DFT results

V2O2(CN2) (No. 164) (T = 300 K) was studied in r2SCAN meta-GGA, where its cubic force at classical thermal amplitudes (% of harmonic) equals 15, its 100 × τ_4ph⁻¹/τ_total⁻¹ for heat-carrying modes equals 15 and its percentage contribution of tunneling to thermal conductivity equals 3.

Within r2SCAN+rVV10, Ag2PtBr4 (No. 64) is found to have an average volume of silver atoms by Bader partitioning of 20.3 Å^3, an average volume of platinum atoms by Bader partitioning of 21.6 Å^3 and an average volume of bromine atoms by Bader partitioning of 29.8 Å^3.

Within r2SCAN meta-GGA, ScHf3Ir2 (Pmc21) is found to have an unscreened plasma energy of the conduction electrons of 2.72 eV, a smallest eigenvalue of the unscreened plasma frequency tensor of 2.23 eV, a lowest plasmon energy of 15.08 eV, a solar energy absorption of an opaque layer of 51 %, a luminous transmittance of a 10 nm thick film of 26 % and a width of the hyperbolic frequency range of 0.00 eV.

A sheet of Hf3TiS4Se4 (Cm) (2 layers) was studied in PET-OMAD-S+D3(BJ) (machine-learned potential), where its cleavage energy equals 0.74 J/m².

Within r2SCAN with hybrid band edges, the interface between amorphous Si0.8Ta0.2O2.1 and InAs (remark: a learned potential made the glass; this method failed its lab check) is found to have a conduction band offset (Si0.8Ta0.2O2.1 relative to InAs) of 4.225 eV and a valence band offset (barrier for holes) of 3.783 eV.

o-Ni4B3 was studied in r2SCAN meta-GGA, where its modulus of rigidity (G) equals 118 GPa and its modulus of elasticity equals 310 GPa.

AgScSnTe3 (Cmcm) was studied in r2SCAN+rVV10, where its electric field gradient V_zz at Ag equals 2.86 ×10²¹ V/m², its asymmetry parameter η of the Ag EFG tensor equals 0.48, its electric field gradient V_zz at Sc equals 1.47 ×10²¹ V/m², its asymmetry parameter η of the Sc EFG tensor equals 0.82, its size of the Sc NMR quadrupolar coupling C_Q equals 7.83 MHz and its highest ν_NQR(Sc) equals 1.56 MHz.

a film of tetragonal SnO2 (110) on rhombohedral SrNiF6 (10-10) was studied in r2SCAN+rVV10, where its work of separation equals 0.632 J/m², its minimum atom–atom distance between film and substrate equals 2.11 Å and its interface dipole (ID) equals 0.219 eV.